Simulation summary

InGaN2 (indium gallium nitride) (P3m1), C_N center (site 2 of 6), 1 out of 18 / DFT-PBE (remark: doubtful: the moment doesn't fit the electron count, so bands are partly filled on this k-mesh) / calculated energy gap between occupied and unoccupied states 0.000 eV
HfZrSe4 (hafnium zirconium selenide) (P-3m1), As_Se center (next to 3 Hf), 1 out of 16 / r²SCAN+rVV10 / calculated energy gap between occupied and unoccupied states 0.000 eV
GeSiO4 (C2221), V_Si⁰ center, 24-atom supercell / HSE06@PBE / calculated energy gap between occupied and unoccupied states 2.423 eV / total spin magnetic moment of the cell 4 Bohr magnetons / maximum local spin moment 0.585 Bohr magnetons
rock-salt SnTe (Fm-3m), Se_Te center, 1 out of 16 / DFT (LDA) / calculated energy gap between occupied and unoccupied states 0.000 eV